Computed values

With DFT-r2SCAN, we obtain for Ba3ZnAl4 (space group #186) a unit cell volume (16 atoms) of 467.8 Å³.
With DFT-r2SCAN, we obtain for HfSi3C4 (space group #115) a unit cell volume (8 atoms) of 93.09 Å³.
Calculations on CoNi3Pt2 (space group #156) with MACE-MPA-0 (machine-learned potential) yield a unit cell volume (Z = 1) of 77.62 Å³.
With SCAN, we obtain for SbN (space group Pca21) a unit cell volume (8 atoms) of 164.5 Å³ and a volume per atom of 20.56 Å³.
With SevenNet-l3i5 (machine-learned potential), we obtain for Pb2ZrTiO6 (space group Cm) a unit cell volume of 287.3 Å³ and a number of atoms in the cell of 20.
Calculations on Sn2GeSi (space group #40) with PET-OMat-S (machine-learned potential) yield a unit cell volume (16 atoms) of 463.2 Å³.
With SevenNet-0 (machine-learned potential), we obtain for BaSrF4 (space group #129) a unit cell volume (12 atoms) of 225.4 Å³ and a volume per atom of 18.79 Å³.
With PET-OMat-S (machine-learned potential), we obtain for Co2CuAl (space group #156) a unit cell volume (Z = 1) of 47.96 Å³.
Calculations on CuNbO3F (space group #2) with r2SCAN+U+rVV10 yield a unit cell volume of 146.9 Å³ and a number of atoms in the cell of 12.
Calculations on SrNiF6 (space group #148) with r2SCAN+U yield a unit cell volume (hexagonal axes) of 321.8 Å³ and a number of formula units Z of 3.
Calculations on Ta2ZnGa5 (space group #115) with DFT-r2SCAN yield a unit cell volume (8 atoms) of 123.8 Å³.
Calculations on beta-digallium triselenide with r2SCAN+rVV10 yield a unit cell volume (Z = 4) of 492.2 Å³ and a volume per atom of 24.61 Å³.
Calculations on B8P6SbAs (space group #38) with GFN1-xTB (tight binding) yield a unit cell volume of 403.7 Å³, a number of atoms in the cell of 32 and a volume per atom of 12.61 Å³.
With DFT-r2SCAN, we obtain for SnGe4CSi14 (space group #1) a unit cell volume of 398.6 Å³ and a number of atoms in the cell of 20.
Calculations on V2CoSi2 (space group #71) with DFT-HSE06 yield a unit cell volume (Z = 2) of 121.6 Å³.
With PBEsol+D3(BJ), we obtain for NaC (sodium carbide) (space group #142) a unit cell volume of 536.6 Å³ and a number of formula units Z of 16.
Calculations on NaMg4VO7 (space group #186) with PBE+U yield a unit cell volume of 316.7 Å³ and a number of formula units Z of 2.
Calculations on MnFePd3Ni3 (space group #99) with PET-OMat-S (machine-learned potential) yield a unit cell volume (8 atoms) of 104.2 Å³.
Calculations on Ni7Zn (space group #225) with DFT-PBEsol yield a unit cell volume (32 atoms) of 339.2 Å³ and a volume per atom of 10.60 Å³.
Calculations on NbFeAs (space group #189) with SevenNet-0 (machine-learned potential) (remark: not the ground state) yield a unit cell volume of 128.8 Å³, a number of formula units Z of 3 and a volume per atom of 14.31 Å³.
With PET-OMat-S (machine-learned potential), we obtain for A15 Mo3Ga a unit cell volume of 121.9 Å³ and a number of atoms in the cell of 8.
Calculations on KNa5As2 (space group #71) with DFT-PBEsol yield a unit cell volume of 486.6 Å³, a number of formula units Z of 2 and a volume per atom of 30.42 Å³.
With SCAN, we obtain for BaSnS3 (space group #74) a unit cell volume (20 atoms) of 507.4 Å³.
With DFT-PBE, we obtain for Cs4RbMnS4 (space group #23) a unit cell volume of 806.6 Å³ and a number of formula units Z of 2.